{"formula": "GaRu₃Ta₂", "sg": "Cmmm, orthorhombic", "xc": "DFT (r2SCAN)", "main component V_zz of the EFG tensor at Ta [×10²¹ V/m²]": -6.07, "η_Q(Ta)": 0.37, "unsigned quadrupole coupling constant (QCC) of Ta [MHz]": 466, "maximum tantalum nuclear quadrupole resonance (NQR) frequency [MHz]": 98.4, "main component V_zz of the EFG tensor at Ga [×10²¹ V/m²]": 3.03, "η_Q(Ga)": 0.31}
{"formula": "La3Ir2Al4", "sg": "C2/m", "xc": "DFT (r2SCAN)", "La 5d partial density of states at the Fermi level per eV per La atom": 0.94, "La 4f partial density of states at the Fermi level per eV per La atom": 0.077, "Ir 5d partial density of states at the Fermi level per eV per Ir atom": 0.32, "Al 3p partial density of states at the Fermi level per eV per Al atom": 0.33}
{"formula": "Ti₃MgLi₂Sb₂Te₃", "sg": "P6₃mc, hexagonal", "xc": "r2SCAN+DMFT at 600 K with a fixed double counting", "minimum of the magnetic-ion character at the VBM and at the CBM (DMFT, 0 if gapless or if the gap is set by a wide band) [%]": 0.00}
{"formula": "Mo₄Ta₃", "sg": "I4/mmm, tetragonal", "xc": "DFT (r2SCAN)", "formation energy per atom [eV atom⁻¹]": -0.20}
{"formula": "Er₄Si₂O₇S₃", "sg": "I4₁/amd, tetragonal", "xc": "r2SCAN shifted to the HSE06 gap", "remark": "4f levels left out", "direct absorption edge (α = 1 μm⁻¹) [eV]": 3.99, "calculated absorption onset relative to the band gap [eV]": 0.36, "direct absorption edge (α = 10 μm⁻¹) [eV]": 4.51, "α_dir(589 nm) [per μm]": 0.00, "ideal PCE at 0.5 μm absorber thickness (direct transitions only) [%]": 0.1}
{"formula": "BiRhZr₆", "sg": "Pm-3, cubic", "xc": "DFT (r2SCAN)", "ħω_p [eV]": 3.05, "√⟨v_F²⟩ [×10⁵ m/s]": 2.60, "ρλ [×10⁻¹⁶ Ω m²]": 15.0}
{"formula": "Ca2GeSe4", "sg": "Pnma", "xc": "r2SCAN+rVV10", "m*_h,b [m_0]": 0.95, "m_h* (∥ a) [m_0]": 1.3, "hole mass parallel to the c-axis [m_0]": 3.2}
{"formula": "GaCu₃Ti₂", "sg": "R-3m, rhombohedral", "case": "lattice fixed to that of Sc₂Cu₃Ga", "xc": "hybrid DFT (HSE06)", "net magnetization [μ_B/atom]": 0.57}